Within r2SCAN+rVV10, P21/c As2Se3(010) on F-43m CdS(110) is found to have a work per unit area to separate the interface into two free surfaces of 0.38 J/m², a smallest cross-interface atomic separation of 3.12 angstrom and an interfacial dipole of -0.59 eV. Within r2SCAN+U, the (001) surface of alpha-ferrous sulfate [Cmcm, no. 63] (top layer half a plane of Fe, then O) is found to have a bulk CBM minus lowest unoccupied surface-state energy of 0.80 eV and a half the trace of the surface stress tensor (tensile positive) of -0.2 N/m. Within r2SCAN + spin-orbit coupling, holes in AgGa(SO4)2 [C2/m] (remark: The holes are so heavy that they may hop rather than move in bands, which the calculation assumes) is found to have a thermoelectric power (TEP) at 600 K with doping of 1e+18 per cubic centimetre of 810 uV/K, a thermoelectric power (TEP) at 600 K with doping of 1e+19 per cubic centimetre of 612 uV/K, a thermoelectric power (TEP) at 600 K with doping of 1e+20 per cubic centimetre of 413 uV/K and a thermoelectric power (TEP) at 600 K with doping of 1e+21 per cubic centimetre of 211 uV/K. NbTi₅C₆ [P3̄m1, no. 164] (uniaxial ε_[0001] = +3%, ε⊥ = 0) was studied in PBEsol, where its lowest Γ-point phonon frequency excluding acoustic modes (imaginary reported as negative) equals 103.5 cm⁻¹. Within r2SCAN shifted to the HSE06 gap, InAl₂P₃ [Cc, no. 9] is found to have a calculated offset of the absorption onset above the band gap of 0.83 eV, a direct optical absorption onset E_onset at 10 μm⁻¹ of 3.58 eV, a coefficient of direct absorption for 589 nm light of 0.00 per μm and a theoretical maximum power conversion efficiency of a 0.5 μm thick solar cell from direct absorption of 2.4 %. As measured, WSi2 (MoSi2 type (C11b), I4/mmm) has a density of 9.75 g/cm³ (X-ray density). Within r2SCAN, WSi₂ (tungsten disilicide) [Cccm, no. 66] is found to have a volumetric mass density of 9.93 g/cm³, an energy above the convex hull of competing phases of 41 meV per atom, a cohesive energy (E_coh) of 6.04 eV/atom and a N(EF) of 0.03 per eV per atom. Within r2SCAN, Cs₂SrNpO₆ [Fm3̄m, no. 225] is found to have a spectral reflectance R(λ) at 450 nm of 24 %, a spectral reflectance R(λ) at 550 nm of 17 %, a spectral reflectance R(λ) at 633 nm of 13 % and a spectral reflectance R(λ) at 650 nm of 13 %. Ir₃InAl₂ [P4/mmm, no. 123] was studied in r2SCAN, where its absorptive part of the interband relative permittivity at 0.5 eV equals 41, its absorptive part of the interband relative permittivity at 0.75 eV equals 28, its absorptive part of the interband relative permittivity at 1 eV equals 20, its absorptive part of the interband relative permittivity at 1.25 eV equals 14, its absorptive part of the interband relative permittivity at 1.5 eV equals 12 and its absorptive part of the interband relative permittivity at 2 eV equals 14. IrTeSe₂ [P1, no. 1] was studied in r2SCAN, where its Drude plasma energy ħΩ_p equals 0.45 eV, its rms electron group velocity at EF equals 2.41 ×10⁵ m/s, its ρ·λ equals 638 ×10⁻¹⁶ Ω m², its ωp,min equals 0.21 eV, its Drude plasma energy (maximum over directions) equals 0.60 eV and its product of resistivity and electron mean free path along the most favourable axis equals 408 ×10⁻¹⁶ Ω m². Within r2SCAN, La₂PtAgGe₄ [Amm2, no. 38] is found to have a mean atomic volume of 22 Å^3/atom. RbNaMg₂As₂ [P4mm, no. 99] was studied in r2SCAN+rVV10, where its first-neighbor distance r(Mg–As) equals 2.67 angstrom, its first-neighbor distance r(Na–As) equals 3.30 angstrom and its first-neighbor distance r(Rb–As) equals 3.42 angstrom. Within r2SCAN, PdAgAl₂ [P4/mmm, no. 123] is found to have an average atomic basin volume of palladium from Bader analysis of 22.5 Å³, an average atomic basin volume of silver from Bader analysis of 21.2 Å³ and an average atomic basin volume of aluminum from Bader analysis of 8.2 Å³. Zr migration by the interstitial mechanism in AlAs (zinc-blende, charge +1, unpaired electrons: 3) was studied in RPA+ on r2SCAN's orbitals (remark: If the spin changes on the way, to 1 unpaired electrons, the barrier in r2SCAN could be as low as 1.82 eV), where its E_mig for diffusion in three dimensions equals 2.41 eV. morinite (NaCa₂Al₂(PO₄)₂(OH)F₄·2H₂O) (calculated at 600 K) was studied in r2SCAN, where its phonon thermal conductivity equals 1.8 W/m·K, its isotopically pure κph equals 1.8 W/m·K, its polycrystalline lattice thermal conductivity (100 nm grain size) equals 1.7 W/m·K, its lattice thermal diffusivity αL equals 0.52 mm²/s, its isochoric heat capacity per unit volume equals 3.40 MJ/(m³ K) and its anharmonic phonon linewidth as a percentage of phonon frequency (weighted by heat capacity) equals 5.4. Within r2SCAN, La2Au6Ge3 [P-62m] is found to have an absorptive part of the interband relative permittivity at 3 eV of 13 and an absorptive part of the interband relative permittivity at 5 eV of 6.4. Within r2SCAN+rVV10, Cs₃In₂Bi₃ [Cmcm, no. 63] is found to have a first-neighbor distance r(In–Bi) of 3.01 angstrom and a first-neighbor distance r(Cs–Bi) of 3.59 angstrom. a largely disordered AlNi/a-ZrO₂ gate stack, with 2 interfacial O atoms per nm² was studied in r2SCAN with HSE06 band edges (remark: a learned potential made the glass; doubtful), where its hole injection barrier equals 4.134 eV. Within r2SCAN with HSE06 band edges, copper-site promethium (Pm_Cu) in BaCuSF (barium copper sulfur fluoride) [P4/nmm, no. 129] (remark: further charges may be stable; 4f levels left out) is found to have a trap level Et − Ev (2+/+) of 1.67 eV, a trap depth Ec − Et (2+/+) of 1.10 eV, a trap level Et − Ev (+/0) of 1.90 eV, a trap depth Ec − Et (+/0) of 0.86 eV, a trap level Et − Ev (0/2-) of 2.35 eV and a trap depth Ec − Et (0/2-) of 0.41 eV. BaCu₅Au₇ [Imm2, no. 44] was studied in r2SCAN, where its Bader partial charge averaged over Ba sites equals 1.32 e, its Bader partial charge averaged over Cu sites equals 0.23 e and its Bader partial charge averaged over Au sites equals -0.35 e. Within r2SCAN + spin-orbit coupling, Co₂RhPt [I4/mmm, no. 139] is found to have a magnetic anisotropy constant K of -1.18 MJ/m³, a magnetic anisotropy energy (MAE) of -0.19 meV per magnetic atom and a spin magnetization μ₀M of 1.26 T. Sc₃ZrO [Cm, no. 8] was studied in Meep, on r2SCAN, where its wire-grid polarizer extinction ratio at 193 nm equals 13.8 dB and its TM transmittance of the wire-grid polarizer at 193 nm equals 25 %. Within r2SCAN, Li₄Be₃(PO₄)₃Br [P4̄3n, no. 218] is found to have a Fröhlich polaron constant α of conduction electrons of 1.94, an electron polaron binding energy Ep of 181 meV, a polaron-renormalized electron effective mass of 0.78 mₑ, a hole Fröhlich parameter αh of 8.35 and an average ħω_LO of 91 meV. SrNiIn3 [Fmm2] was studied in vdW-DF3-opt1 (remark: doubtful), where its near-Fermi-level density of states (DOS, window half-width ≈ 0.4 eV) equals 0.548 states/eV per atom. Within HSE06, Fr2CsAuF6 [Fm-3m] is found to have a calculated band gap of 0.0 eV.